[r2SCAN] Rh6NdGe4 [P-6m2]: unit cell volume (11 atoms) = 171.7 Å³, volume per atom = 15.61 Å³
[optPBE-vdW] SnSe [P63mc]: unit cell volume (Z = 4) = 248.1 Å³, volume per atom = 31.01 Å³
[PBE+U] Mg2Mn9ZnO16 [C2]: unit cell volume = 640.6 Å³, number of atoms in the cell = 56, volume per atom = 11.44 Å³
[LDA] Al3Ni2Co [P-3m1]: unit cell volume (Z = 1) = 67.71 Å³
[PBE] Pb2CoTeO6 [Fm-3m] (remark: not the ground state): unit cell volume (40 atoms) = 527.1 Å³
[r2SCAN] V5Hf4 [I4/mmm]: unit cell volume = 318.9 Å³, number of atoms in the cell = 18
[PBE] GaBa2PO6 [Pmm2]: unit cell volume (10 atoms) = 139.6 Å³
[r2SCAN50] SnPb2Se3 [Pmmn]: unit cell volume (Z = 2) = 352.4 Å³, volume per atom = 29.36 Å³
[PBEsol] In2Si2O7 [C2/m]: unit cell volume (Z = 2) = 264.5 Å³
[PET-MAD-S 1.6 (machine-learned potential)] TiK3NaS4 [P-43m]: unit cell volume (Z = 1) = 399.5 Å³
[PBEsol] GaAl4P4Bi [R3m]: unit cell volume (hexagonal axes) = 666.6 Å³, number of atoms in the cell = 30, volume per atom = 22.22 Å³
[SevenNet-0 (machine-learned potential)] ZnTe [R3m]: unit cell volume (hexagonal axes) = 1065 Å³, number of atoms in the cell = 36